Computed values

Crystal & Space group & Method & Remark & Result \\
\hline
Co & Im-3m & GGA-PBE & - & cell volume V 22.29 Å³; number of atoms in the cell 2 \\
tetragonal Mn₄Rh₃Pt & No. 123 & r²SCAN & - & cell volume V (8 atoms) 111.4 Å³ \\
Yb2FeH6 & Fm-3m & r²SCAN & - & cell volume V 328.7 Å³; number of atoms in the cell 36; volume per atom 9.130 Å³ \\
trigonal ordered AlTe₀.₂₅Se₀.₂₅S₀.₅ & No. 156 & PET-OMAD-S+D3(BJ) (machine-learned potential) & - & cell volume V 185.2 Å³; number of atoms in the cell 8; volume per atom 23.15 Å³ \\
cubic SrPbCrNbO₆ & No. 216 & GGA-PBE & - & cell volume V (Z = 4) 505.4 Å³; volume per atom 12.64 Å³ \\
rhombohedral Pd₂Te₃ & No. 166 & rev-vdW-DF2 & - & cell volume V (hexagonal axes, Z = 6) 715.5 Å³; volume per atom 23.85 Å³ \\
hexagonal Co₂Al₅ & No. 194 & HSE & - & cell volume V (Z = 4) 374.6 Å³ \\
orthorhombic BaAuIn₂Si & No. 42 & PET-OMat-S (machine-learned potential) & - & cell volume V (20 atoms) 519.9 Å³ \\
monoclinic Co₃CuNi₄ & No. 8 & EAM (force field) & - & cell volume V (Z = 2) 177.6 Å³; volume per atom 11.10 Å³ \\
rutile HfO2 & P42/mnm & GGA-PBE & - & cell volume V 76.06 Å³; number of formula units Z 2 \\
Cd2AlAsS2 & Imm2 & r2SCAN+rVV10 & - & cell volume V (Z = 2) 287.9 Å³ \\
Ti2CN & P-6m2 & optB88-vdW & - & cell volume V (Z = 1) 46.51 Å³; volume per atom 11.63 Å³ \\
orthorhombic LiNi₂O₄ & No. 74 & r2SCAN+U+rVV10 & - & cell volume V 255.9 Å³; number of atoms in the cell 28; volume per atom 9.140 Å³ \\
monoclinic In₃PuBr₆ & No. 14 & r2SCAN+U & - & cell volume V (Z = 2) 732.4 Å³ \\
triclinic C₁₆H₁₆N₄O₆S₂ & No. 2 & r2SCAN+rVV10 & - & cell volume V (Z = 1) 420.2 Å³ \\
rhombohedral PbHfS₃ & No. 148 & SevenNet-l3i5 (machine-learned potential) & - & cell volume V (hexagonal axes) 758.2 Å³; number of atoms in the cell 30; volume per atom 25.27 Å³ \\
tetragonal MgRh₂CoC & No. 123 & LDA & doubtful & cell volume V (5 atoms) 59.46 Å³ \\
orthorhombic YF₃ & No. 62 & MS2 & - & cell volume V 191.8 Å³; number of atoms in the cell 16; volume per atom 11.99 Å³ \\
cubic Y₆Ga₂O & No. 225 & r²SCAN & - & cell volume V (Z = 4) 854.5 Å³ \\
SmTl & Pm-3m & r²SCAN & - & cell volume V 60.75 Å³; number of atoms in the cell 2 \\
monoclinic Rb₂KInI₄ & No. 10 & LAK & - & cell volume V 382.3 Å³; number of atoms in the cell 8 \\
trigonal BiNi₈CuSn₂ & No. 156 & PET-OMat-S (machine-learned potential) & - & cell volume V (12 atoms) 161.8 Å³; volume per atom 13.49 Å³ \\
rhombohedral Ti₂CoPtSi₂ & No. 160 & GGA-PBEsol & - & cell volume V (hexagonal axes, 18 atoms) 280.8 Å³ \\
monoclinic In₂ScAsS₃ & No. 8 & r²SCAN & - & cell volume V 401.7 Å³; number of formula units Z 2; volume per atom 28.70 Å³ \\
trigonal LaPtSbO₆ & No. 149 & r²SCAN & - & cell volume V 125.6 Å³; number of atoms in the cell 9 \\
rhombohedral Eu₄N₂HBr & No. 166 & r²SCAN & - & cell volume V (hexagonal axes, Z = 3) 475.2 Å³ \\
tetragonal Au₄Cd₂Sn₃BiSb₂ & No. 121 & MS1 & - & cell volume V (Z = 2) 589.4 Å³ \\
CuNiS6 & P2/m & r2SCAN+rVV10 & - & cell volume V (Z = 2) 270.2 Å³ \\
cobalt blue (CoAl₂O₄) & - & GGA-PBEsol & - & cell volume V 528.3 Å³; number of atoms in the cell 56 \\
hexagonal KAgSe & No. 194 & r2SCAN+rVV10 & - & cell volume V 158.6 Å³; number of atoms in the cell 6; volume per atom 26.43 Å³ \\
orthorhombic Pb₄SnSe₂Te₃ & No. 44 & MACE-MPA-0 (machine-learned potential) & - & cell volume V 659.0 Å³; number of formula units Z 2 \\
orthorhombic BaPdP₂ & No. 63 & PET-MAD-S 1.6 (machine-learned potential) & - & cell volume V (16 atoms) 342.0 Å³; volume per atom 21.37 Å³ \\